{"formula": "monoclinic silicon monophosphide (SiP)", "sg": "C2/m", "xc": "r2SCAN+rVV10", "me* [mₑ]": 0.51}
{"formula": "orthorhombic MoCsO2Cl3", "sg": "Imma", "xc": "r2SCAN+rVV10", "me* [mₑ]": 2.90}